At the r²SCAN level, a (10-10) film of Ni2Zn2Ge (about 14 Å thick (on the ordered crystal's own axes), with Pd for the outermost Ni) shows a density of states within about 0.2 eV of the Fermi level of 0.416 states/eV per atom.
At the GGA-PBEsol level, PtPdZn<sub>4</sub> [C2/m, No. 12] shows a density of states within about 0.2 eV of the Fermi level of 0.280 states/eV per atom.
According to r2SCAN+SOC, In7Te [Fm-3m] (remark: doubtful: the k-mesh, or the interpolation on it, may be too coarse) has a density of states within about 0.2 eV of the Fermi level of 0.356 states/eV per atom.
At the GGA-PBEsol level, the (100) face of PdAuAg<sub>4</sub> [C2/m, No. 12] (slab thickness = 12.8 Å) shows a density of states within about 0.2 eV of the Fermi level of 0.302 states/eV per atom.
According to GGA-PBEsol, La<sub>2</sub>SbTe [P4/mmm, No. 123] has a density of states within about 0.2 eV of the Fermi level of 0.442 states/eV per atom, a mean Fermi velocity of 6.097 10⁵ m/s, a shear modulus (Hill average) of 31.09 GPa, a Young's modulus (Hill average) of 79.65 GPa, an elastic constant C11 of 100.1 GPa and an elastic constant C12 of 66.89 GPa.
According to HSE, the (110) face of Ti<sub>2</sub>CrRh [P4/mmm, No. 123] (slab thickness = 4.2 Å) has a density of states within about 0.2 eV of the Fermi level of 0.869 states/eV per atom.
According to GGA-PBEsol, Cd<sub>4</sub>SnS<sub>5</sub> [I4/mmm, No. 139] has a density of states within about 0.2 eV of the Fermi level of 0.141 states/eV per atom, a shear modulus (Hill average) of 32.46 GPa, a Young's modulus (Hill average) of 85.41 GPa, an elastic constant C11 of 114.7 GPa, an elastic constant C12 of 69.44 GPa and an elastic constant C13 of 47.60 GPa.
At the revTPSS level, Ti<sub>3</sub>NbAl<sub>2</sub> [P4/mmm, No. 123] shows a density of states within about 0.2 eV of the Fermi level of 0.836 states/eV per atom.
At the SCAN level, MgSc<sub>2</sub>Ge<sub>2</sub> [P4/mbm, No. 127] shows a density of states within about 0.2 eV of the Fermi level of 0.301 states/eV per atom.
At the GGA-PBEsol level, BaV2HfO6 [P4/mmm] shows a density of states within about 0.2 eV of the Fermi level of 0.401 states/eV per atom, a spin polarisation near the Fermi level of 72.46 % and a largest spin moment on one atom of 1.556 μB.
According to HSE, Sc<sub>2</sub>Se [I4/mmm, No. 139] has a density of states within about 0.2 eV of the Fermi level of 0.638 states/eV per atom.
According to HISS, Fe<sub>5</sub>Ni [P4/mmm, No. 123] (uniaxial strain ε = -3% along [001]) (remark: not the ground state) has a density of states within about 0.2 eV of the Fermi level of 0.373 states/eV per atom, a spin polarisation near the Fermi level of -39.60 %, a largest spin moment on one atom of 3.237 μB, an energy relative to the unstrained cell of 6.180 meV/atom and a uniaxial stress, positive in tension of -4.843 GPa.